First-principles data

| Crystal | Symmetry | Method | Result | observed |
|---|---|---|---|---|
| cubic Pb2ScTaO6 | Fm-3m | r2SCAN meta-GGA | first-order pressure coefficient of the electronic gap 3.1 meV/GPa; calculated band gap volume deformation potential -0.53 eV; calculated direct band gap deformation potential ∂E<sub>g</sub>,dir/∂ln V -0.53 eV; bulk modulus −V(∂P/∂V) 173 GPa | - |
| NbTeBr<sub>3</sub> | P2/c | r2SCAN+rVV10 | first-order pressure coefficient of the electronic gap -41.0 meV/GPa; calculated band gap volume deformation potential 0.68 eV; calculated direct band gap deformation potential ∂E<sub>g</sub>,dir/∂ln V 0.80 eV; bulk modulus −V(∂P/∂V) 16.6 GPa | - |
| VAs<sub>2</sub>O<sub>7</sub> | P2<sub>1</sub> | r2SCAN+U | first-order pressure coefficient of the electronic gap 11.8 meV/GPa; calculated band gap volume deformation potential -0.53 eV; calculated direct band gap deformation potential ∂E<sub>g</sub>,dir/∂ln V -0.57 eV; logarithmic derivative of the magnetic moment with respect to volume 0.16; bulk modulus −V(∂P/∂V) 44.7 GPa | - |
| silver phosphate | C2/c | r2SCAN meta-GGA | first-order pressure coefficient of the electronic gap -19.7 meV/GPa; calculated band gap volume deformation potential 1.55 eV; bulk modulus −V(∂P/∂V) 78.8 GPa | - |
| LaTeF | P6<sub>3</sub>/mmc | r2SCAN meta-GGA | first-order pressure coefficient of the electronic gap -16.2 meV/GPa; calculated band gap volume deformation potential 1.17 eV; calculated direct band gap deformation potential ∂E<sub>g</sub>,dir/∂ln V 1.17 eV; bulk modulus −V(∂P/∂V) 72.2 GPa | - |
| TiGa<sub>2</sub>O<sub>5</sub> | P2<sub>1</sub> | r2SCAN meta-GGA | first-order pressure coefficient of the electronic gap 13.1 meV/GPa; calculated band gap volume deformation potential -2.57 eV; calculated direct band gap deformation potential ∂E<sub>g</sub>,dir/∂ln V -2.57 eV; bulk modulus −V(∂P/∂V) 197 GPa | - |
| TaK<sub>3</sub>TeSe<sub>3</sub> | R3m | r2SCAN+rVV10 | first-order pressure coefficient of the electronic gap -22.0 meV/GPa; calculated band gap volume deformation potential 0.40 eV; calculated direct band gap deformation potential ∂E<sub>g</sub>,dir/∂ln V 0.45 eV; bulk modulus −V(∂P/∂V) 18.3 GPa | - |
| CaAl2Ge2O8 | P-3 | r2SCAN meta-GGA | first-order pressure coefficient of the electronic gap 37.7 meV/GPa; calculated band gap volume deformation potential -3.76 eV; calculated direct band gap deformation potential ∂E<sub>g</sub>,dir/∂ln V -3.79 eV; bulk modulus −V(∂P/∂V) 99.7 GPa | - |
| C<sub>12</sub>H<sub>32</sub>Cl<sub>2</sub>MgN<sub>4</sub>O<sub>6</sub> | P-1 | r2SCAN+rVV10 | first-order pressure coefficient of the electronic gap -27.8 meV/GPa; calculated band gap volume deformation potential 0.37 eV; calculated direct band gap deformation potential ∂E<sub>g</sub>,dir/∂ln V 0.18 eV; bulk modulus −V(∂P/∂V) 13.5 GPa | - |
| strontium orthovanadate | R-3m | r2SCAN meta-GGA | first-order pressure coefficient of the electronic gap 14.8 meV/GPa; calculated band gap volume deformation potential -1.30 eV; calculated direct band gap deformation potential ∂E<sub>g</sub>,dir/∂ln V -1.19 eV; bulk modulus −V(∂P/∂V) 87.8 GPa | - |
| gallium(II) sulfide | P-6m2 | r2SCAN+rVV10 | first-order pressure coefficient of the electronic gap -168 meV/GPa; calculated band gap volume deformation potential 4.80 eV; calculated direct band gap deformation potential ∂E<sub>g</sub>,dir/∂ln V 1.11 eV; bulk modulus −V(∂P/∂V) 28.6 GPa | GaS (P63/mmc): bulk modulus = 37 GPa |
| PdAg<sub>2</sub>F<sub>4</sub> | I4/mmm | r2SCAN meta-GGA | first-order pressure coefficient of the electronic gap 2.4 meV/GPa; calculated band gap volume deformation potential -0.12 eV; calculated direct band gap deformation potential ∂E<sub>g</sub>,dir/∂ln V 3.26 eV; bulk modulus −V(∂P/∂V) 48.5 GPa | - |